Calculated properties

Compound, Space group, Theory, Remark, Result
Zn3SSeTe, Cm, PET-OMat-S (machine-learned potential), -, unit cell volume 290.9 Å³; number of atoms in the cell 12
Be2 Cd1 Se4 Zn1, Pm, r²SCAN+D3(BJ)-ATM, -, cell volume V 166.2 Å³; number of formula units Z 1
Hf1 Mn1 W1, Imma, DFT-PBE, -, unit-cell volume 196.2 Å³; number of atoms in the cell 12
Fr₂CO₃·3H₂O, P2/c, DFT-r2SCAN, -, conventional cell volume 407.7 Å³; number of formula units Z 2; volume per atom 13.59 Å³
Ca1 Pb2, P6₃/mmc, DFT-PBEsol, -, cell volume (6 atoms) 185.0 Å³
Gd1 Tl3, Pm3̄m, DFT-r2SCAN, -, unit cell volume 107.1 Å³; number of formula units Z 1
Bi1 La1 O1 S2, P2₁/m, r²SCAN+rVV10, -, unit cell volume 228.7 Å³; number of atoms in the cell 10
O4 Pb1 Sn3, Pmm2, PET-OMAD-S+D3(BJ) (machine-learned potential), -, conventional cell volume 132.2 Å³; number of atoms in the cell 8; volume per atom 16.52 Å³
Ag2 Sb2 Y1, Cmcm, DFT-r2SCAN, -, unit-cell volume (20 atoms) 462.8 Å³; volume per atom 23.14 Å³
Al5 Mn1, P6̄2m, PET-OMat-S (machine-learned potential), -, volume of the conventional unit cell (6 atoms) 86.63 Å³
Co1 Fe3 Mg2 Sc6, I4mm, DFT-r2SCAN, "doubtful: the cells may be in different spin or electronic states, so their differences needn't come from the stated change", unit cell volume (24 atoms) 427.5 Å³
LiCdZn2F8, C2/m, DFT-r2SCAN, -, unit-cell volume 286.6 Å³; number of atoms in the cell 24; volume per atom 11.94 Å³
nitrogen, P4₂/mnm, rev-vdW-DF2, doubtful: two programs disagree under rev-vdW-DF2, cell volume V 84.02 Å³; number of atoms in the cell 4; volume per atom 21.01 Å³
Fe3Co3S8, R-3m, SevenNet-0 (machine-learned potential), -, unit cell volume (hexagonal axes) 622.1 Å³; number of atoms in the cell 42
Ba1 Ga1 Li1 P2, C2/m, PET-OMAD-S+D3(BJ) (machine-learned potential), -, volume of the unit cell (Z = 4) 407.7 Å³
Ag1 Au1 Bi2 Rb4, C2/m, r²SCAN+rVV10, -, unit cell volume (16 atoms) 609.3 Å³
C2 Cu1 P3, Cmcm, DFT (LDA), -, cell volume V (Z = 4) 348.3 Å³
SnSiO4, F-43m, AM05, -, volume of the unit cell 553.0 Å³; number of formula units Z 4; volume per atom 23.04 Å³
dicobalt phosphide, I4/mmm, DFT-PBEsol, -, cell volume V 66.16 Å³; number of formula units Z 2; volume per atom 11.03 Å³
Fe12 O48 Rb1 Si16, C2, r²SCAN+U+rVV10, -, unit cell volume (Z = 2) 1917 Å³; volume per atom 12.45 Å³
Pt1 S1 Te1, P6̄m2, PBE+D3(BJ), -, volume of the unit cell (6 atoms) 122.9 Å³; volume per atom 20.49 Å³
barium indium tantalate, P4/mmm, DFT-PBEsol, -, unit cell volume 142.4 Å³; number of formula units Z 1
Cu1 F6 Li3, R3̄, DFT-PBE, -, "unit-cell volume (hexagonal axes, 60 atoms) 634.3 Å³"
Al1 Au1 Zr1, F4̄3m, DFT-PBEsol, doubtful: two programs disagree under PBEsol, volume of the unit cell (Z = 4) 244.0 Å³; volume per atom 20.33 Å³